DFT results

With r2SCAN+rVV10, we obtain for C7H5Cl2FN2O3 in P-1 an electrons per atom (filled shells, N 2p) of 3.9, a band centre from the valence band top (filled shells, N 2p) of -4.87 eV, an electrons per atom (filled shells, Cl 3p) of 5.0, a band centre from the valence band top (filled shells, Cl 3p) of -3.51 eV, an electrons per atom (filled shells, F 2p) of 5.2 and a band centre from the valence band top (filled shells, F 2p) of -6.22 eV.

With r2SCAN+rVV10, we obtain for RbScGa2Cl6 in R3 an electrons per atom (filled shells, Cl 3p) of 5.5 and a band centre from the valence band top (filled shells, Cl 3p) of -2.57 eV.

With r²SCAN, we obtain for SnIrS (tin iridium sulfide) in P21/c an electrons per atom (filled shells, Sn 5s) of 1.5, a band centre from the valence band top (filled shells, Sn 5s) of -7.64 eV, an electrons per atom (filled shells, Sn 5p) of 2.3, a band centre from the valence band top (filled shells, Sn 5p) of -3.87 eV, an electrons per atom (filled shells, Ir 5d) of 8.0 and a band centre from the valence band top (filled shells, Ir 5d) of -2.97 eV.

With r2SCAN+rVV10, we obtain for Mn4CrTe8 (manganese chromium telluride) in C2/m an electrons per atom (filled shells, Te 5p) of 4.5 and a band centre from the Fermi level (filled shells, Te 5p) of -3.06 eV.

With r²SCAN, we obtain for CaAg2ZnGa intermetallic in Imm2 an electrons per atom (filled shells, Ga 4p) of 2.9 and a band centre from the Fermi level (filled shells, Ga 4p) of -2.59 eV.

With r²SCAN, we obtain for Sc2Sn5 in Pmmn an electrons per atom (filled shells, Sc 3d) of 2.0, a band centre from the Fermi level (filled shells, Sc 3d) of -1.67 eV, an electrons per atom (filled shells, Sn 5s) of 1.5, a band centre from the Fermi level (filled shells, Sn 5s) of -7.26 eV, an electrons per atom (filled shells, Sn 5p) of 2.7 and a band centre from the Fermi level (filled shells, Sn 5p) of -3.05 eV.

With r2SCAN+U+rVV10, we obtain for Cs2RbMnCl6 (cesium rubidium manganese chloride) in I4/mmm an electrons per atom (filled shells, Cl 3p) of 5.6 and a band centre from the valence band top (filled shells, Cl 3p) of -1.97 eV.

With r²SCAN, we obtain for ScZr3Rh12 in P4/mmm an electrons per atom (filled shells, Sc 3d) of 1.8, a band centre from the Fermi level (filled shells, Sc 3d) of -2.49 eV, an electrons per atom (filled shells, Zr 4d) of 2.9, a band centre from the Fermi level (filled shells, Zr 4d) of -2.95 eV, an electrons per atom (filled shells, Rh 4d) of 8.3 and a band centre from the Fermi level (filled shells, Rh 4d) of -2.60 eV.

With r2SCAN+rVV10, we obtain for C8H6BrIN2O3 in P-1 an electrons per atom (filled shells, N 2p) of 2.8, a band centre from the valence band top (filled shells, N 2p) of -6.75 eV, an electrons per atom (filled shells, I 5p) of 4.8, a band centre from the valence band top (filled shells, I 5p) of -1.55 eV, an electrons per atom (filled shells, Br 4p) of 4.9 and a band centre from the valence band top (filled shells, Br 4p) of -2.23 eV.

With r²SCAN, we obtain for K4As2O5 in Cm an electrons per atom (filled shells, K 3p) of 6.0, a band centre from the valence band top (filled shells, K 3p) of -12.82 eV, an electrons per atom (filled shells, As 4s) of 1.2, a band centre from the valence band top (filled shells, As 4s) of -7.19 eV, an electrons per atom (filled shells, As 4p) of 1.9 and a band centre from the valence band top (filled shells, As 4p) of -3.55 eV.

Calculations on La2Si3O9 in C2/m with r²SCAN yield an electrons per atom (filled shells, O 2p) of 5.0 and a band centre from the valence band top (filled shells, O 2p) of -2.71 eV.

With r²SCAN, we obtain for CsEu(SeO4)2 in R-3 an electrons per atom (filled shells, Se 4p) of 1.4, a band centre from the valence band top (filled shells, Se 4p) of -5.22 eV, an electrons per atom (filled shells, O 2p) of 4.8 and a band centre from the valence band top (filled shells, O 2p) of -2.07 eV.

With r2SCAN+U, we obtain for LiGaUBr6 in P-31c an electrons per atom (filled shells, Ga 4s) of 1.9, a band centre from the valence band top (filled shells, Ga 4s) of -2.96 eV, an electrons per atom (filled shells, Ga 4p) of 0.8, an electrons per atom (filled shells, U 6d) of 2.2, an electrons per atom (filled shells, U 5f) of 2.8 and a band centre from the valence band top (filled shells, U 5f) of -1.00 eV.

Calculations on Na3Tl3MnCl8 (sodium thallium manganese chloride) in R-3m with r2SCAN+U+rVV10 yield an electrons per atom (filled shells, Tl 6s) of 1.9, a band centre from the valence band top (filled shells, Tl 6s) of -3.19 eV, an electrons per atom (filled shells, Tl 6p) of 0.8, an electrons per atom (filled shells, Mn 3d) of 5.2, a band centre from the valence band top (filled shells, Mn 3d) of -2.58 eV and an electrons per atom (filled shells, Cl 3p) of 5.6.

With r²SCAN, we obtain for Cu2MgSi4O12 in P-1 an electrons per atom (filled shells, Cu 3d) of 9.0, a band centre from the valence band top (filled shells, Cu 3d) of -2.57 eV, an electrons per atom (filled shells, Si 3p) of 0.9, a band centre from the valence band top (filled shells, Si 3p) of -4.63 eV, an electrons per atom (filled shells, O 2p) of 5.1 and a band centre from the valence band top (filled shells, O 2p) of -2.87 eV.

With r²SCAN, we obtain for BaMgAgGa2 in Imm2 an electrons per atom (filled shells, Ga 4p) of 2.8 and a band centre from the Fermi level (filled shells, Ga 4p) of -2.18 eV.

Calculations on CsBa2Cl5 (cesium barium chloride) in P21/c with r2SCAN+rVV10 yield an electrons per atom (filled shells, Cs 5p) of 6.0, a band centre from the valence band top (filled shells, Cs 5p) of -5.85 eV, an electrons per atom (filled shells, Ba 5p) of 6.0, a band centre from the valence band top (filled shells, Ba 5p) of -10.27 eV, an electrons per atom (filled shells, Cl 3p) of 5.8 and a band centre from the valence band top (filled shells, Cl 3p) of -0.87 eV.

With r²SCAN, we obtain for Hf3Pt3As4 (hafnium platinum arsenide) in I-43d an electrons per atom (filled shells, Hf 5d) of 2.8, a band centre from the valence band top (filled shells, Hf 5d) of -2.81 eV, an electrons per atom (filled shells, Pt 5d) of 8.8, a band centre from the valence band top (filled shells, Pt 5d) of -4.15 eV, an electrons per atom (filled shells, As 4s) of 1.6 and a band centre from the valence band top (filled shells, As 4s) of -11.10 eV.

Calculations on Au8AlGe2 (gold aluminum germanide) in Immm with r²SCAN yield an electrons per atom (filled shells, Ge 4p) of 2.8 and a band centre from the Fermi level (filled shells, Ge 4p) of -4.28 eV.

Calculations on Sr2La3NpN6 (strontium lanthanum neptunium nitride) in C2/m with r²SCAN yield an electrons per atom (filled shells, Np 5f) of 3.8, a band centre from the valence band top (filled shells, Np 5f) of -1.09 eV, an electrons per atom (filled shells, N 2p) of 4.1 and a band centre from the valence band top (filled shells, N 2p) of -2.02 eV.

With r²SCAN, we obtain for V2Rh3Pt3 intermetallic in Pm an electrons per atom (filled shells, V 3d) of 3.8, a band centre from the Fermi level (filled shells, V 3d) of -2.49 eV, an electrons per atom (filled shells, Rh 4d) of 8.2, a band centre from the Fermi level (filled shells, Rh 4d) of -3.16 eV, an electrons per atom (filled shells, Pt 5d) of 8.8 and a band centre from the Fermi level (filled shells, Pt 5d) of -4.25 eV.

With r²SCAN, we obtain for Y2Rh5InAl2 intermetallic in P4/mbm an electrons per atom (filled shells, Y 4d) of 1.9, a band centre from the Fermi level (filled shells, Y 4d) of -2.63 eV, an electrons per atom (filled shells, Rh 4d) of 8.5, a band centre from the Fermi level (filled shells, Rh 4d) of -2.39 eV, an electrons per atom (filled shells, In 5s) of 1.1 and a band centre from the Fermi level (filled shells, In 5s) of -6.08 eV.

With r²SCAN, we obtain for Ba6Sc2Ga4O15 (barium scandium gallium oxide) in P2/c an electrons per atom (filled shells, Ba 5p) of 5.9, a band centre from the valence band top (filled shells, Ba 5p) of -10.35 eV, an electrons per atom (filled shells, Sc 3d) of 1.2, a band centre from the valence band top (filled shells, Sc 3d) of -2.11 eV, an electrons per atom (filled shells, Ga 4s) of 0.5 and a band centre from the valence band top (filled shells, Ga 4s) of -4.98 eV.

With r²SCAN, we obtain for MnRu4Al3 intermetallic in P4/mmm an electrons per atom (filled shells, Mn 3d) of 5.5, a band centre from the Fermi level (filled shells, Mn 3d) of -2.61 eV, an electrons per atom (filled shells, Ru 4d) of 7.5, a band centre from the Fermi level (filled shells, Ru 4d) of -2.31 eV, an electrons per atom (filled shells, Al 3p) of 2.1 and a band centre from the Fermi level (filled shells, Al 3p) of -3.60 eV.